Calculated properties

Crystal  Symmetry  Method  K0 [GPa]
zircon-type scandium arsenate  I4_1/amd, #141  r2SCAN  162